First-principles data

Compound, Symmetry, Method, Spin magnetisation [T]
Ni13Pt3, Amm2, r2SCAN+SOC, 0.70
BiCu3O2(SeO3)2Br, Pmmn, r2SCAN+SOC, 0.16
KGeVSe3, P2_1/m, r2SCAN+SOC, 0.16
Ti2CrCu, P4/mmm, r2SCAN+SOC, 0.18
Hf3Fe8Si, R3m, r2SCAN+SOC, 1.11
Nb3Co5, Cmmm, r2SCAN+SOC, 0.52
Sc3CoNi2, P4/mmm, r2SCAN+SOC, 0.12